First-principles data

| Formula | Space group | Method | Result |
|---|---|---|---|
| TlNiMnSe3 | P21/m | r2SCAN | Tl 6s projected DOS at the Fermi level (states/eV per Tl atom) 0.050; Tl 6p projected DOS at the Fermi level (states/eV per Tl atom) 0.14; Ni 3d projected DOS at the Fermi level (states/eV per Ni atom) 0.76; Mn 3d projected DOS at the Fermi level (states/eV per Mn atom) 0.32; Se 4p projected DOS at the Fermi level (states/eV per Se atom) 0.43 |
| Cs₂PtSTe₂ | #12 | r2SCAN+rVV10 | net spin moment 0.00 μ_B/atom |